Simulation summary

compound	symmetry	functional	result
vanadium phosphide	P63/mmc, No. 194	DFT (LDA)	cell volume V (8 atoms) 105.1 Å³
Cd3Zn2S3Te2	Cm, No. 8	DFT-HSE06	cell volume V 532.5 Å³; number of formula units Z 2; volume per atom 26.63 Å³
PdHg2Zn	Pmm2, No. 25	PET-OMat-S (machine-learned potential)	cell volume V 75.77 Å³; number of formula units Z 1; volume per atom 18.94 Å³
ordered Sc0.25In0.25Ga0.5N	P3m1, No. 156	PET-OMat-S (machine-learned potential)	cell volume V (8 atoms) 108.5 Å³; volume per atom 13.56 Å³
orthorhombic CuS	Cmcm	DFT-PBE	cell volume V 413.0 Å³; number of formula units Z 12; volume per atom 17.21 Å³
Na2BaCaBi3	P213, No. 198	DFT-PBEsol	cell volume V 959.6 Å³; number of formula units Z 4
ScAlSn	Cmcm, No. 63	DFT-r2SCAN	cell volume V 249.5 Å³; number of atoms in the cell 12
Ca2IrPtN2	Pmmm, No. 47	mBEEF	cell volume V 101.3 Å³; number of formula units Z 1
Ag3OsCl8	C222, No. 21	r2SCAN+rVV10	cell volume V (Z = 2) 591.1 Å³
AgIn2AsTe2	I-4m2, No. 119	DFT-HSE06	cell volume V (Z = 2) 385.7 Å³
wurtzite HgTe	P63mc	DFT-PBEsol	cell volume V (4 atoms) 138.5 Å³
cubic cesium strontium chloride	-	r2SCAN+rVV10	cell volume V 177.8 Å³; number of atoms in the cell 5
ordered SnS1.5Te0.5	P3m1, No. 156	PBE+D3(BJ)	cell volume V 141.7 Å³; number of atoms in the cell 6; volume per atom 23.62 Å³
defect chalcopyrite cadmium gallium selenide	-	DFT-r2SCAN	cell volume V 365.4 Å³; number of atoms in the cell 14; volume per atom 26.10 Å³
AgCuInGaSe4	I-4, No. 82	DFT-PBEsol	cell volume V 388.7 Å³; number of atoms in the cell 16; volume per atom 24.30 Å³
Ti3Co3RuAl	C2221, No. 20	DFT-PBEsol	cell volume V (32 atoms) 409.6 Å³; volume per atom 12.80 Å³
CdZnSeTe	P3m1, No. 156	Stillinger-Weber (force field)	cell volume V 112.3 Å³; number of formula units Z 1
Cu2TlSe2	I4/mmm	MACE-MPA-0 (machine-learned potential)	cell volume V (Z = 2) 217.5 Å³
Th2HgTe	Fm-3m, No. 225	r2SCAN+rVV10	cell volume V (16 atoms) 448.5 Å³
BaSrPtGe	R3m, No. 160	DFT-r2SCAN	cell volume V (hexagonal axes, 12 atoms) 437.4 Å³; volume per atom 36.45 Å³
calcium metavanadate	C2/c, No. 15	DFT-HSE06	cell volume V 582.9 Å³; number of atoms in the cell 36
Sr3Ag2Cu2P4	P-3m1, No. 164	DFT-HSE06	cell volume V (11 atoms) 238.5 Å³
Ag3PSe4	I-42m, No. 121	DFT-r2SCAN	cell volume V 401.7 Å³; number of formula units Z 2
columbite magnesium niobate	-	DFT-PBEsol	cell volume V (Z = 4) 406.8 Å³